Computed values

Calculations on α-YSF (space group P4/nmm) with r²SCAN yield a mean longitudinal polar phonon of 46 meV.

With r²SCAN+rVV10, we obtain for Sn5S6 (space group C2/m) a bulk modulus of 45 GPa.

Calculations on the point defect F_S in BiAl2S4 (space group P4/nnc) with r²SCAN with HSE06 band edges yield a transition level above valence band (+1/0) of 2.33 eV, a transition level below conduction band (+1/0) of 1.04 eV, a transition level above valence band (0/-1) of 2.37 eV and a transition level below conduction band (0/-1) of 1.00 eV.

With r²SCAN, we obtain for CsLi2F3 (space group I4/mmm) a static dielectric constant of 11.6.

Calculations on a nearest-neighbor Vac_Hf–Vac_O pair in zircon-type hafnium(IV) silicate with r²SCAN yield a transition level above valence band (0/-2) of 0.79 eV and a transition level above valence band (-2/-3) of 3.76 eV.

With HSE06 with spin–orbit coupling, we obtain for holes in Mg2Cd3Se5 (space group I-4m2) a Seebeck coefficient at 900 K (doping 1e+18 per cm³) of 693 μV/K, a Seebeck coefficient at 900 K (doping 1e+19 per cm³) of 495 μV/K, a Seebeck coefficient at 900 K (doping 1e+20 per cm³) of 302 μV/K and a Seebeck coefficient at 900 K (doping 1e+21 per cm³) of 137 μV/K.

Calculations on the point defect Sb_i in diantimony tritelluride (Sb2Te3) (space group C2/m) (at the chemical potential limit most favorable to the defect) with r²SCAN+rVV10 with HSE06 band edges (remark: further charges may be stable; From another starting structure this defect rearranged the whole cell, so a lower form exists, its energies are upper limits, and its levels may be wrong) yield a formation energy with Fermi level at valence band top (charge +3) of 0.53 eV, a formation energy with Fermi level at valence band top (charge +2) of 0.85 eV and a formation energy with Fermi level at valence band top (charge +1) of 0.98 eV.

Calculations on Mn2Fe (space group I4/mmm) with r²SCAN yield a unscreened plasma energy of free electrons of 3.25 eV, a least unscreened plasma energy over polarisations of 0.78 eV, a lowest plasmon of 15.86 eV, a sunlight absorbed by an opaque piece of 39 %, a daylight through a 10 nm film of 18 % and a width of hyperbolic range of 0.00 eV.